Q: What does r²SCAN+rVV10 give for Cs$_{2}$AgAsI$_{6}$ (P-3m1, trigonal)?
A: The conventional cell volume is 400.3 Å³ and the number of formula units Z is 1.